{"formula": "Te2SO7", "sg": "Pmn21, orthorhombic", "case": "Va_Te center, in the growth that favours it most", "xc": "r2SCAN+rVV10 with HSE06 band edges", "remark": "further charges may be stable; The perfect crystal gains by a distortion that a defect or a carrier set off in another calculation, so it is probably unstable at 0 K, and these numbers are for the undistorted form", "formation energy with Fermi level at valence band top (charge 0) [eV]": 4.48, "formation energy with Fermi level at valence band top (charge -1) [eV]": 6.39, "formation energy with Fermi level at valence band top (charge -2) [eV]": 7.34, "formation energy with Fermi level at valence band top (charge -3) [eV]": 8.31, "formation energy with Fermi level at valence band top (charge -4) [eV]": 10.08}
{"formula": "CdSiAsP", "sg": "I212121, orthorhombic", "case": "Li_Cd center, in the growth that favours it most", "xc": "r2SCAN with HSE06 band edges", "formation energy with Fermi level at valence band top (charge +1) [eV]": 1.16, "formation energy with Fermi level at valence band top (charge 0) [eV]": 1.03, "formation energy with Fermi level at valence band top (charge -1) [eV]": 1.05}
{"formula": "Ba2BiInSe5", "sg": "Cmc21, orthorhombic", "case": "Va_Ba center, site 4a at 0 0.13 0.37, in the growth that favours it most", "xc": "r2SCAN+rVV10 with HSE06 band edges", "remark": "further charges may be stable", "formation energy with Fermi level at valence band top (charge +4) [eV]": 1.17, "formation energy with Fermi level at valence band top (charge +2) [eV]": 0.74, "formation energy with Fermi level at valence band top (charge +1) [eV]": 2.05, "formation energy with Fermi level at valence band top (charge 0) [eV]": 1.83, "formation energy with Fermi level at valence band top (charge -2) [eV]": 2.77}
{"formula": "yttrium thiophosphate (YPS4)", "sg": "I41/acd, tetragonal", "case": "Mg_Y center, site 8a at 0 0.25 0.38, in the growth that favours it most", "xc": "r2SCAN with HSE06 band edges", "formation energy with Fermi level at valence band top (charge +1) [eV]": 0.94, "formation energy with Fermi level at valence band top (charge 0) [eV]": 1.47, "formation energy with Fermi level at valence band top (charge -1) [eV]": 2.25}
{"formula": "ZnGa2GeN4", "sg": "I-42m, tetragonal", "case": "Al_Zn center, in equilibrium with the phases into which the crystal would decompose", "xc": "r2SCAN with HSE06 band edges", "formation energy with Fermi level at valence band top (charge +1) [eV]": -1.69, "formation energy with Fermi level at valence band top (charge 0) [eV]": 1.27}
{"formula": "ordered Hg0.5Cd0.5O", "sg": "R-3m, rhombohedral", "case": "Hg_i center, in equilibrium with the phases into which the crystal would decompose", "xc": "r2SCAN with HSE06 band edges", "remark": "further charges may be stable", "formation energy with Fermi level at valence band top (charge +1) [eV]": 1.78, "formation energy with Fermi level at valence band top (charge 0) [eV]": 2.94}
{"formula": "2H-tungsten ditelluride", "sg": "P63/mmc, hexagonal", "case": "Nb_W center, in the growth that favours it most", "xc": "r2SCAN+rVV10 with HSE06 band edges", "remark": "further charges may be stable", "formation energy with Fermi level at valence band top (charge 0) [eV]": 0.41, "formation energy with Fermi level at valence band top (charge -1) [eV]": 0.48}
{"formula": "Y2(CN2)3", "sg": "R-3c", "case": "P on N's site, in equilibrium with the phases into which the crystal would decompose", "xc": "r2SCAN with HSE06 band edges", "remark": "further charges may be stable", "formation energy with Fermi level at valence band top (charge -2) [eV]": 12.35, "formation energy with Fermi level at valence band top (charge -3) [eV]": 17.63, "formation energy with Fermi level at valence band top (charge -4) [eV]": 22.40}
{"formula": "In2AlAs3", "sg": "I-4m2, tetragonal", "case": "Si_Al center, in the growth that favours it most", "xc": "r2SCAN+rVV10 with HSE06 band edges", "formation energy with Fermi level at valence band top (charge +1) [eV]": -0.21, "formation energy with Fermi level at valence band top (charge 0) [eV]": 0.90}
{"formula": "BaLa2PtO5", "sg": "P4/mbm, tetragonal", "case": "La_Pt center, in the growth that favours it most", "xc": "r2SCAN with HSE06 band edges", "remark": "further charges may be stable", "formation energy with Fermi level at valence band top (charge +1) [eV]": 0.87, "formation energy with Fermi level at valence band top (charge 0) [eV]": 3.65, "formation energy with Fermi level at valence band top (charge -1) [eV]": 8.31}
{"formula": "Mg2P2Se6", "sg": "R-3, rhombohedral", "case": "Va_P center, in the growth that favours it most", "xc": "r2SCAN+rVV10 with HSE06 band edges", "formation energy with Fermi level at valence band top (charge +1) [eV]": 0.51, "formation energy with Fermi level at valence band top (charge 0) [eV]": 2.20, "formation energy with Fermi level at valence band top (charge -1) [eV]": 4.14, "formation energy with Fermi level at valence band top (charge -2) [eV]": 6.75, "formation energy with Fermi level at valence band top (charge -3) [eV]": 8.72}
{"formula": "2H-molybdenum diselenide", "case": "W_Mo center, in the growth that favours it most", "xc": "r2SCAN+rVV10 with HSE06 band edges", "remark": "further charges may be stable", "formation energy with Fermi level at valence band top (charge 0) [eV]": 0.01}
{"formula": "Na2Cu4S3", "sg": "C2/m, monoclinic", "case": "Cu_i center, in the growth that favours it most", "xc": "r2SCAN with HSE06 band edges", "remark": "further charges may be stable", "formation energy with Fermi level at valence band top (charge +1) [eV]": 0.62, "formation energy with Fermi level at valence band top (charge -1) [eV]": 1.99}
{"formula": "Al11O15N", "sg": "P1", "case": "Al on N's site, in the growth that favours it most", "xc": "r2SCAN with HSE06 band edges", "formation energy with Fermi level at valence band top (charge +1) [eV]": 2.13, "formation energy with Fermi level at valence band top (charge 0) [eV]": 7.28, "formation energy with Fermi level at valence band top (charge -1) [eV]": 13.07}
{"formula": "Janus SnSeS", "sg": "P3m1", "case": "interstitial S, in the growth that favours it most", "xc": "r2SCAN+rVV10 with HSE06 band edges", "remark": "further charges may be stable", "formation energy with Fermi level at valence band top (charge +2) [eV]": -0.19, "formation energy with Fermi level at valence band top (charge +1) [eV]": 0.55, "formation energy with Fermi level at valence band top (charge 0) [eV]": 0.96}
{"formula": "Ca3Al3NbSi2O14", "sg": "P321", "case": "B on Si's site, in the growth that favours it most", "xc": "r2SCAN with HSE06 band edges", "formation energy with Fermi level at valence band top (charge +2) [eV]": -0.41, "formation energy with Fermi level at valence band top (charge +1) [eV]": 0.37, "formation energy with Fermi level at valence band top (charge 0) [eV]": 1.45, "formation energy with Fermi level at valence band top (charge -1) [eV]": 3.38}
{"formula": "β-gallium(II) sulfide", "sg": "P63/mmc, hexagonal", "case": "H_i center, in the growth that favours it most", "xc": "r2SCAN+rVV10 with HSE06 band edges", "formation energy with Fermi level at valence band top (charge +1) [eV]": 0.81, "formation energy with Fermi level at valence band top (charge 0) [eV]": 2.32, "formation energy with Fermi level at valence band top (charge -1) [eV]": 3.22}
{"formula": "Mg3BiN", "sg": "Pm-3m", "case": "interstitial Mg, in the growth that favours it most", "xc": "r2SCAN with HSE06 band edges", "remark": "further charges may be stable", "formation energy with Fermi level at valence band top (charge +2) [eV]": 2.98, "formation energy with Fermi level at valence band top (charge +1) [eV]": 4.23, "formation energy with Fermi level at valence band top (charge 0) [eV]": 5.49}
{"formula": "beta-tellurium dioxide", "sg": "Pbca, orthorhombic", "case": "Va_Te center, in the growth that favours it most", "xc": "r2SCAN+rVV10 with HSE06 band edges", "formation energy with Fermi level at valence band top (charge +2) [eV]": 2.41, "formation energy with Fermi level at valence band top (charge -4) [eV]": 10.39}
{"formula": "Y4Ti3GeO14", "sg": "R-3m", "case": "Mg on Y's site, site 3a at 0 0 0, in the growth that favours it most", "xc": "r2SCAN with HSE06 band edges", "formation energy with Fermi level at valence band top (charge +2) [eV]": 1.26, "formation energy with Fermi level at valence band top (charge -1) [eV]": 2.45}
{"formula": "In2Ti2O7", "sg": "C2/m, monoclinic", "case": "O_i center, in the growth that favours it most", "xc": "r2SCAN with HSE06 band edges", "remark": "further charges may be stable", "formation energy with Fermi level at valence band top (charge +2) [eV]": 0.21, "formation energy with Fermi level at valence band top (charge +1) [eV]": 1.05, "formation energy with Fermi level at valence band top (charge 0) [eV]": 2.21, "formation energy with Fermi level at valence band top (charge -1) [eV]": 4.92, "formation energy with Fermi level at valence band top (charge -2) [eV]": 7.57}
{"formula": "AgCu2NbSe4", "sg": "P-42m", "case": "Mg on Cu's site, in the growth that favours it most", "xc": "r2SCAN+rVV10 with HSE06 band edges", "remark": "further charges may be stable", "formation energy with Fermi level at valence band top (charge +1) [eV]": 0.64, "formation energy with Fermi level at valence band top (charge 0) [eV]": 2.02}
{"formula": "kyawthuite (bismuth antimonate)", "case": "Si_Sb center, in the growth that favours it most", "xc": "r2SCAN with HSE06 band edges", "formation energy with Fermi level at valence band top (charge 0) [eV]": 3.32, "formation energy with Fermi level at valence band top (charge -1) [eV]": 4.57}
{"formula": "bismuth diselenide (BiSe2)", "sg": "C2/m, monoclinic", "case": "N_Se center, site 4i at 0.39 0 0.93, in the growth that favours it most", "xc": "r2SCAN+rVV10 with HSE06 band edges", "formation energy with Fermi level at valence band top (charge +3) [eV]": 3.93, "formation energy with Fermi level at valence band top (charge +2) [eV]": 3.71, "formation energy with Fermi level at valence band top (charge +1) [eV]": 3.59, "formation energy with Fermi level at valence band top (charge 0) [eV]": 3.73, "formation energy with Fermi level at valence band top (charge -1) [eV]": 4.13}